First-principles data

r2SCAN predicts that CaIrGa4 (space group Cmcm) has an average partial charge on calcium by Bader partitioning of 1.36 e, an average partial charge on iridium by Bader partitioning of -1.52 e and an average partial charge on gallium by Bader partitioning of 0.04 e.

r²SCAN+rVV10 gives tetragonal Fr3Hg2Cl2F5 (space group I4/mmm, #139) an average partial charge on francium by Bader partitioning of 0.91 e, an average partial charge on mercury by Bader partitioning of 1.20 e, an average partial charge on chlorine by Bader partitioning of -0.65 e and an average partial charge on fluorine by Bader partitioning of -0.77 e.

r2SCAN predicts that cubic Gd3In (space group Pm-3m, #221) has an average partial charge on gadolinium by Bader partitioning of 0.67 e and an average partial charge on indium by Bader partitioning of -2.00 e.

r²SCAN+U+rVV10 predicts that rhombohedral Na2Mn3Br8 (space group R-3m, #166) has an average partial charge on sodium by Bader partitioning of 0.88 e, an average partial charge on manganese by Bader partitioning of 1.36 e and an average partial charge on bromine by Bader partitioning of -0.73 e.

r2SCAN predicts that monoclinic Li2Pb3US6 (space group C2/m, #12) has an average partial charge on lithium by Bader partitioning of 0.92 e, an average partial charge on lead by Bader partitioning of 1.06 e, an average partial charge on uranium by Bader partitioning of 2.10 e and an average partial charge on sulfur by Bader partitioning of -1.19 e.

r2SCAN gives tetragonal MoRhPt2 (space group I-4m2, #119) an average partial charge on molybdenum by Bader partitioning of 1.19 e, an average partial charge on rhodium by Bader partitioning of -0.13 e and an average partial charge on platinum by Bader partitioning of -0.53 e.

r2SCAN predicts that MgPtNbO6 (space group P42nm) has an average partial charge on magnesium by Bader partitioning of 1.77 e, an average partial charge on platinum by Bader partitioning of 1.90 e, an average partial charge on niobium by Bader partitioning of 2.88 e and an average partial charge on oxygen by Bader partitioning of -1.09 e.

r2SCAN predicts that monoclinic MgRhAu (space group Cm, #8) has an average partial charge on magnesium by Bader partitioning of 1.61 e, an average partial charge on rhodium by Bader partitioning of -0.83 e and an average partial charge on gold by Bader partitioning of -0.78 e.

r2SCAN gives monoclinic Sc2Hf5Zr5 (space group C2/m, #12) an average partial charge on scandium by Bader partitioning of 1.20 e, an average partial charge on hafnium by Bader partitioning of -0.48 e and an average partial charge on zirconium by Bader partitioning of 0.00 e.

r²SCAN+rVV10 gives monoclinic LaGaTe2 (space group P21/m, #11) an average partial charge on lanthanum by Bader partitioning of 1.65 e, an average partial charge on gallium by Bader partitioning of 0.28 e and an average partial charge on tellurium by Bader partitioning of -0.97 e.

r2SCAN predicts that Y2IrAuC (space group P4/mmm) has an average partial charge on yttrium by Bader partitioning of 1.83 e, an average partial charge on iridium by Bader partitioning of -0.71 e, an average partial charge on gold by Bader partitioning of -1.49 e and an average partial charge on carbon by Bader partitioning of -1.45 e.

r2SCAN predicts that tetragonal Ti5MoGa2 (space group P-4m2, #115) has an average partial charge on titanium by Bader partitioning of 0.79 e, an average partial charge on molybdenum by Bader partitioning of -1.01 e and an average partial charge on gallium by Bader partitioning of -1.46 e.